Calculated properties

Ba2PdBi3 [Pmm2]
functional: r2SCAN+rVV10
real dielectric function ε_1(633 nm): 1.6
imaginary part of the dielectric constant at a wavelength of 633 nm: 16